Computed values

HfIn2F6 [P-3m1]
functional: r2SCAN+rVV10
mean electron mass: 0.57 m_e